Simulation summary

According to SevenNet-l3i5 (machine-learned potential), Cu3SbS4 (No. 215) has a lowest optical phonon at the zone centre (negative if imaginary) of 52.11 cm⁻¹.